Compound, Space group, Case, Theory, Result
TaBSe, "R-3m, no. 166", -, r2SCAN+D4, mass per unit volume 9.88 g/cm3; formation energy with respect to competing phases -32 meV/atom; electronic density of states at the Fermi level N(EF) 0.16 per eV per atom
ordered In0.25Ga0.75P, "Amm2, no. 38", "nitrogen substitutional on phosphorus (next to 4 Ga), 1/16 substitution", r²SCAN, computed largest energy gap near the Fermi level 0.538 eV; computed energy gap between occupied and unoccupied states 0.538 eV
K2RhBr2Cl4, I4/mmm, -, r2SCAN+rVV10, closest Rh–Cl contact distance 2.33 Å; closest Rh–Br contact distance 2.45 Å; closest K–Cl contact distance 3.42 Å
Y2Ir2Sn, "Immm, no. 71", -, r²SCAN, average Bader charge of Y 1.72 e; average Bader charge of Ir -1.65 e; average Bader charge of Sn -0.15 e